r2SCAN+rVV10 run on monoclinic C4H3N5 in P21/c finished: mean C Bader volume = 9.1 Å^3, mean H Bader volume = 5.6 Å^3, mean N Bader volume = 13.3 Å^3
r²SCAN run on orthorhombic Sc2ZrRu in Immm finished: mean Sc Bader volume = 13.5 Å^3, mean Zr Bader volume = 22.3 Å^3, mean Ru Bader volume = 30.8 Å^3
r²SCAN run on tetragonal Ni2ZnGe in P4/mmm finished: mean Ni Bader volume = 11.5 Å^3, mean Zn Bader volume = 10.7 Å^3, mean Ge Bader volume = 13.7 Å^3
r²SCAN run on tetragonal Hf4NiSi in P4/mcc finished: mean Hf Bader volume = 17.7 Å^3, mean Ni Bader volume = 17.9 Å^3, mean Si Bader volume = 20.6 Å^3
r²SCAN run on tetragonal Ba2RhZn3Ge4 in P-4m2 finished: mean Ba Bader volume = 25.1 Å^3, mean Rh Bader volume = 21.6 Å^3, mean Zn Bader volume = 16.8 Å^3, mean Ge Bader volume = 22.7 Å^3
r²SCAN run on tetragonal CrRu3Si2 in P4/mmm finished: mean Cr Bader volume = 10.1 Å^3, mean Ru Bader volume = 15.8 Å^3, mean Si Bader volume = 9.4 Å^3
r²SCAN run on tetragonal Li4Ag4Au in I4/mmm finished: mean Li Bader volume = 3.6 Å^3, mean Ag Bader volume = 24.7 Å^3, mean Au Bader volume = 30.9 Å^3
r²SCAN run on tetragonal YAgIn5 in P4/mmm finished: mean Y Bader volume = 17.4 Å^3, mean Ag Bader volume = 21.3 Å^3, mean In Bader volume = 26.7 Å^3